DFT results

r2SCAN gives Cu3CaGe in Cmcm a colour CIELAB (L*) of 84, a colour CIELAB (a*) of 0.00, a colour CIELAB (b*) of 6 and a colour CIELAB (C*) of 6.
r2SCAN gives ScIrPdZn in F-43m a colour CIELAB (L*) of 79, a colour CIELAB (a*) of 2, a colour CIELAB (b*) of 12 and a colour CIELAB (C*) of 12.
r2SCAN gives Y3MgRhPt2Zn2 in Amm2 a colour CIELAB (L*) of 75, a colour CIELAB (a*) of 12, a colour CIELAB (b*) of 3 and a colour CIELAB (C*) of 12.
r2SCAN gives HfZrSi2 in Pmc21 a colour CIELAB (L*) of 75, a colour CIELAB (a*) of 2, a colour CIELAB (b*) of 5 and a colour CIELAB (C*) of 6.